Computed values

[r2SCAN+rVV10] C4H5BrClN3 (P-1): unit cell volume = 325.8 Å³, number of formula units Z = 2
[r2SCAN] Cu2Mg3ZnO6 (C2/m): cell volume = 230.9 Å³, number of formula units Z = 2